Computed values

## Sc4RuIn3 (P4/mmm)
DFT-r2SCAN results
distance to the convex hull: 6 meV atom⁻¹
cohesive energy: 4.30 eV/atom
DOS at the Fermi level: 0.40 per eV per atom
bare linear specific-heat coefficient γb: 7.60 mJ/(mol K²)
ρ: 6.23 g/cm³

## V8MoCr2 (C2/m, no. 12)
DFT-r2SCAN results
distance to the convex hull: 37 meV atom⁻¹
cohesive energy: 4.55 eV/atom
DOS at the Fermi level: 1.25 per eV per atom
bare linear specific-heat coefficient γb: 32.3 mJ/(mol K²)
ρ: 6.94 g/cm³

## EuCmO4 (R-3m, no. 166)
DFT-r2SCAN results
distance to the convex hull: 28 meV atom⁻¹
cohesive energy: 5.70 eV/atom
DOS at the Fermi level: 0.67 per eV per atom
bare linear specific-heat coefficient γb: 1.90 ×10⁻⁴ k_B/K per atom
ρ: 9.72 g/cm³
total magnetic moment: 11 μB per formula unit

## YTiCo (P4/nmm)
DFT-r2SCAN results
distance to the convex hull: 150 meV atom⁻¹
cohesive energy: 4.63 eV/atom
DOS at the Fermi level: 1.34 per eV per atom
bare linear specific-heat coefficient γb: 9.51 mJ/(mol K²)
ρ: 5.73 g/cm³

## ScNiRh (Imma, no. 74)
DFT-r2SCAN results
distance to the convex hull: 72 meV atom⁻¹
cohesive energy: 5.35 eV/atom
DOS at the Fermi level: 0.98 per eV per atom
bare linear specific-heat coefficient γb: 6.96 mJ/(mol K²)
ρ: 7.74 g/cm³

## EuPu2H8 (Immm, no. 71)
DFT-r2SCAN results
distance to the convex hull: 1 meV atom⁻¹
cohesive energy: 3.10 eV/atom
DOS at the Fermi level: 0.37 per eV per atom
bare linear specific-heat coefficient γb: 9.7 mJ/(mol K²)
ρ: 9.29 g/cm³
ΔHf (incl. SOC): -0.612 eV/atom

## CuInSn (F-43m, no. 216)
DFT-r2SCAN results
distance to the convex hull: 26 meV atom⁻¹
cohesive energy: 3.20 eV/atom
DOS at the Fermi level: 0.34 per eV per atom
bare linear specific-heat coefficient γb: 2.40 mJ/(mol K²)
ρ: 7.71 g/cm³
ΔHf (incl. SOC): -0.015 eV/atom

## Na2TlCu2Cl6 (P-1, no. 2)
r2SCAN+rVV10 results
distance to the convex hull: 73 meV atom⁻¹
cohesive energy: 3.16 eV/atom
DOS at the Fermi level: 0.46 per eV per atom
bare linear specific-heat coefficient γb: 11.9 mJ/(mol K²)
ρ: 3.67 g/cm³
ΔHf (incl. SOC): -1.258 eV/atom

## HoMoC2 (Pnma, no. 62)
DFT-r2SCAN results
distance to the convex hull: 21 meV atom⁻¹
DOS at the Fermi level: 0.34 per eV per atom
bare linear specific-heat coefficient γb: 3.20 mJ/(mol K²)
ρ: 9.23 g/cm³

## Au4SnBi2Sb (I4/mmm, no. 139)
r2SCAN+rVV10 results
distance to the convex hull: 46 meV atom⁻¹
cohesive energy: 3.33 eV/atom
DOS at the Fermi level: 0.40 per eV per atom
bare linear specific-heat coefficient γb: 7.60 mJ/(mol K²)
ρ: 12.54 g/cm³
ΔHf (incl. SOC): 0.032 eV/atom

## Hf6NbBi2 (P-62m, no. 189)
DFT-r2SCAN results
distance to the convex hull: 47 meV atom⁻¹
cohesive energy: 5.56 eV/atom
DOS at the Fermi level: 0.78 per eV per atom
bare linear specific-heat coefficient γb: 16.65 mJ/(mol K²)
ρ: 12.92 g/cm³
ΔHf (incl. SOC): -0.076 eV/atom

## Mg2Ni3Si2 (Pmma, no. 51)
DFT-r2SCAN results
distance to the convex hull: 60 meV atom⁻¹
cohesive energy: 4.23 eV/atom
DOS at the Fermi level: 0.37 per eV per atom
bare linear specific-heat coefficient γb: 6.16 mJ/(mol K²)
ρ: 4.72 g/cm³

## Cs2Au3Sb4 (Fmmm, no. 69)
r2SCAN+rVV10 results
distance to the convex hull: 34 meV atom⁻¹
cohesive energy: 3.02 eV/atom
DOS at the Fermi level: 0.25 per eV per atom
bare linear specific-heat coefficient γb: 5.40 mJ/(mol K²)
ρ: 7.30 g/cm³
ΔHf (incl. SOC): -0.342 eV/atom

## Ba2Pt4CuGe3 (P-4m2, no. 115)
DFT-r2SCAN results
distance to the convex hull: 67 meV atom⁻¹
cohesive energy: 4.95 eV/atom
DOS at the Fermi level: 0.51 per eV per atom
bare linear specific-heat coefficient γb: 12.1 mJ/(mol K²)
ρ: 10.79 g/cm³
ΔHf (incl. SOC): -0.691 eV/atom

## U2Fe3IrP4 (P-4m2)
DFT-r2SCAN results
distance to the convex hull: 58 meV atom⁻¹
cohesive energy: 5.31 eV/atom
DOS at the Fermi level: 0.55 per eV per atom
bare linear specific-heat coefficient γb: 12.9 mJ/(mol K²)
ρ: 11.17 g/cm³
ΔHf (incl. SOC): -0.765 eV/atom

## Rb2Cd3ZnF12 (R-3m)
DFT-r2SCAN results
distance to the convex hull: 67 meV atom⁻¹
cohesive energy: 3.24 eV/atom
DOS at the Fermi level: 0.24 per eV per atom
bare linear specific-heat coefficient γb: 10.3 mJ/(mol K²)
ρ: 4.09 g/cm³